DFT results

According to HSE, ZrGe2 in P6/mmm, hexagonal (remark: doubtful: it includes the strain energy of another functional's geometry) has an energy relative to the P6222 structure of 474.5 meV/atom.